Computed values

Q: What does HSE06 give for Cs2CuCl3F [No. 71]?
A: The maximum absolute local magnetic moment on Cu (atomic-sphere integration) is 0.64 μB.